First-principles data

Within DFT (PBEsol), ordered Ge0.125Si0.875 (space group P-4m2) (remark: without LO-TO splitting) is found to have an ω_max(Γ) of 500 cm-1.
Within r2SCAN shifted to the HSE06 gap, Ag5ClF4 (space group I4/m) is found to have a refractive index in the long-wavelength limit of 1.98, an optical permittivity ε_opt of 3.93, a 589 nm refractive index of 2.07, an optical anisotropy Δn in the long-wavelength limit of 0.005, an optical birefringence at 589 nm of 0.003 and a threshold energy for direct absorption of 1 per micrometer of 2.90 eV.
Within rMS-RPBEl, Sn2O (space group P42/mnm) is found to have a density of states within about 0.2 eV of the Fermi energy of 0.412 states/eV per atom.
Within hybrid DFT (HSE06), SnC2N2Se2 (space group P-1) (at 2 GPa) is found to have a computed bandgap of 2.80 eV.
Within DFT (r2SCAN), ordered Sr1.5Ca0.5Ga (space group Immm) is found to have a μ0M of 0.014 T and a spin polarization ratio at the Fermi level of 48 %.
Within DFT (r2SCAN), intermetallic Zr12TiIn3 (space group P4/mmm) is found to have a stiffness coefficient c11 of 136 GPa, a stiffness coefficient c12 of 81.5 GPa, a stiffness coefficient c13 of 77.1 GPa, a stiffness coefficient c33 of 143 GPa, a stiffness coefficient c44 of 68.2 GPa and a stiffness coefficient c66 of 71.5 GPa.
Within DFT (r2SCAN), Zr2CAs (space group P63/mmc) is found to have a stiffness coefficient c11 of 275 GPa, a stiffness coefficient c12 of 96.9 GPa, a stiffness coefficient c13 of 117 GPa, a stiffness coefficient c33 of 324 GPa and a stiffness coefficient c44 of 140 GPa.
intermetallic Sc3Zn5 (space group I4/mmm) was studied in DFT (r2SCAN), where its reflectance dip wavelength equals 500 nm and its dip reflectivity R_dip equals 47 %.